DFT results

When CoBaP2O7 (space group P21/c) is calculated with r2SCAN+U, the mh at 10° to the (100) plane normal is 11 m_e, the mh* along b is 24 m_e and the hole effective mass at 10° from the c axis is 26 m_e.
When C5H5CuN4 (space group Pca21) is calculated with r2SCAN+rVV10, the hole effective mass along [001] is 3.1 m_e, the effective mass of holes in the a direction is 5.3 m_e and the mh* along b is 5.4 m_e.
We ran r2SCAN+U on LaBiMn2O6 (space group Pmc21) and found that its mh* along b is 1.9 m_e, its hole effective mass along [001] is 2.1 m_e and its effective mass of holes in the a direction is 2.2 m_e.
We ran r2SCAN+U+rVV10 on VKCsCl6 (space group Cm) and found that its hole effective mass at 4° from the c axis is 2.9 m_e, its mh at 4° to the (100) plane normal is 3.4 m_e and its mh* along b is 3.9 m_e.
We ran r2SCAN+rVV10 on Cs2TeO3 (space group P321) and found that its hole effective mass in the ab plane is 5.9 m_e and its hole effective mass along [001] is 2.2 m_e.
When AmFrBr6 (space group R-3m) is calculated with r2SCAN+rVV10, the hole effective mass in the ab plane is 1.2 m_e and the hole effective mass along [001] is 7.0 m_e.
When Ac2Hg3O6 (space group C2/m) is calculated with r2SCAN, the hole effective mass at 2° from the c axis is 1.3 m_e, the mh* along b is 2.1 m_e and the mh at 2° to the (100) plane normal is 12 m_e.
When SnRbS3 (space group P-1) is calculated with r2SCAN+rVV10, the hole mass mh at 4 degrees from [111] is 1.1 m_e, the hole mass mh at 14 degrees from [01−1] is 4.8 m_e and the valence-band hole effective mass at an angle of 11° to a is 7.6 m_e.
We ran r2SCAN+U+rVV10 on FeNiCl5 (space group C2/c) and found that its hole effective mass at 2° from the c axis is 0.94 m_e, its mh* along b is 3.6 m_e and its mh at 2° to the (100) plane normal is 14 m_e.
We ran r2SCAN+rVV10 on C15H16ClN3O4 (space group P-1) and found that its hole mass mh at 11 degrees from [1−10] is 4.5 m_e, its hole effective mass at 20° from the c axis is 18 m_e and its hole mass mh at 11 degrees from [11−1] is 39 m_e.
We ran r2SCAN on Li2CaMgCl6 (space group R3) and found that its hole effective mass in the ab plane is 7.2 m_e and its hole effective mass along [001] is 2.0 m_e.
When CsVS2O8 (space group R-3) is calculated with r2SCAN+U, the hole effective mass in the ab plane is 3.8 m_e.
We ran r2SCAN+U on Sr3Ni2O5 (space group Immm) and found that its mh* along b is 1.0 m_e and its effective mass of holes in the a direction is 5.1 m_e.
We ran r2SCAN+rVV10 on C7H11N3O3 (space group P-1) and found that its hole mass mh at 14 degrees from [110] is 8.5 m_e, its hole mass mh at 4 degrees from [1−10] is 18 m_e and its hole effective mass at 6° from the c* axis is 46 m_e.
We ran r2SCAN+U on FeF4 (space group P212121) and found that its hole effective mass along [001] is 1.0 m_e, its mh* along b is 2.1 m_e and its effective mass of holes in the a direction is 2.6 m_e.
When Fr5HBr4 (space group I4/mmm) is calculated with r2SCAN+rVV10, the hole effective mass in the ab plane is 1.2 m_e.
When ZnCaBaF6 (space group Imma) is calculated with r2SCAN, the hole effective mass along [001] is 1.1 m_e and the mh* along b is 2.1 m_e.
When Mg30CoFeO32 (space group P4/mmm) is calculated with r2SCAN+U, the hole effective mass along [001] is 33 m_e.
We ran r2SCAN on GaPbRbF6 (space group P312) and found that its hole effective mass in the ab plane is 4.9 m_e.
We ran r2SCAN on PuSrBaO6 (space group P312) and found that its hole effective mass in the ab plane is 17 m_e and its hole effective mass along [001] is 2.0 m_e.
We ran r2SCAN+rVV10 on C12H14CuN4O4 (space group Fdd2) and found that its mh* along b is 26 m_e and its effective mass of holes in the a direction is 30 m_e.
We ran r2SCAN on PuLiKS3 (space group Cmcm) and found that its effective mass of holes in the a direction is 0.85 m_e, its hole effective mass along [001] is 1.5 m_e and its mh* along b is 14 m_e.
We ran r2SCAN+rVV10 on KPI4 (space group C2) and found that its hole mass mh at 24 degrees from [101] is 0.37 m_e, its mh* along b is 8.3 m_e and its mh* along [10−1] is 13 m_e.
We ran r2SCAN+U on Fe2Sr3O5 (space group Cmmm) and found that its effective mass of holes in the a direction is 0.71 m_e and its mh* along b is 3.5 m_e.